Calculated properties

Q: What does PET-OMAD-S (machine-learned potential) give for KMgBN2 (I-4m2)?
A: The formation energy is -0.41 eV per atom.